First-principles data

Compound, Space group, System, Functional, Remark, Result
Na3BS3, C2/c, -, r2SCAN, -, me* at 13° from c 1.6 m_e; effective electron mass at 13° to the a* axis 1.9 m_e; electron effective mass along [010] 2.0 m_e
Al₄SbAs₃, P4̄3m, "XPS Sb 3d signal, reference: antimony, in space group 166", r2SCAN, -, binding energy below the valence band edge 526.94 eV; core-level shift -1.26 eV; initial-state BE shift -1.93 eV; core-hole screening contribution to the binding energy shift 0.67 eV
PtZn₂Al, P6₃/mmc, "neutral Pt_Zn center, calculated in a cell of 32 atoms", r2SCAN, -, mean outward NN displacement Δr around the defect -0.039 Å; maximum change in position of a host atom 0.286 Å
C₂₂H₂₆CuF₆N₆O₂Si, P1̄, -, r²SCAN+rVV10 shifted to the HSE06 gap, -, refractive index n at 42° from [100] (λ = 589 nm) 1.52; refractive index n at 54° from [100] (λ = 589 nm) 1.80; index of refraction at 589 nm for light polarized 33° from the c-axis 1.92
GaZrF₅, C2/c, -, r2SCAN, -, energy above the ground-state hull 160 meV per atom; E_coh 5.13 eV per atom; mass density 3.45 g/cm^3
"Fm-3m DyH2(111) on Fd-3m Si(110), fit 2", -, -, r²SCAN+rVV10, this method failed a lab check: work of separation, work of separation 2.29 J/m²
Co₂PtS₄, Fd3̄m, -, r2SCAN, -, one-dimensional rms displacement of Co atoms at 0 K 0.039 Å; one-dimensional rms displacement of Pt atoms at 0 K 0.031 Å; one-dimensional rms displacement of S atoms at 0 K 0.045 Å
Ba2AuP, Fm-3m, +0.75% biaxial strain in the (111) plane, r2SCAN, -, cell volume per atom 30.9 Å³ per atom
junction between In₀.₄₃₇₅Al₀.₅₆₂₅As₀.₆₂₅Sb₀.₃₇₅ and InₓGa₁₋ₓSb (x = 0.4375) on a (001) Al₀.₅Ga₀.₅Sb substrate, -, -, HSE06+SOC, -, electron barrier from In₀.₄₃₇₅Al₀.₅₆₂₅As₀.₆₂₅Sb₀.₃₇₅ into In₀.₄₃₇₅Ga₀.₅₆₂₅Sb -0.068 eV; hole barrier from In₀.₄₃₇₅Al₀.₅₆₂₅As₀.₆₂₅Sb₀.₃₇₅ into In₀.₄₃₇₅Ga₀.₅₆₂₅Sb -0.588 eV; calculated Eg(In₀.₄₃₇₅Al₀.₅₆₂₅As₀.₆₂₅Sb₀.₃₇₅) 0.969 eV; calculated Eg(In₀.₄₃₇₅Ga₀.₅₆₂₅Sb) 0.313 eV
Lu₃Th₇Pt₇Au₃Pb₇Sn₃, R3m, -, r²SCAN+rVV10, -, magnetic moment per atom 0.00 μB/atom
CoPd on amorphous SiO2, -, -, r²SCAN with HSE06 band edges, a learned potential made the glass; doubtful, p-SBH 4.61 eV
C₁₂H₈MnN₁₀, P1̄, -, r²SCAN+rVV10, -, maximum spin moment within an atomic sphere 4.18 μB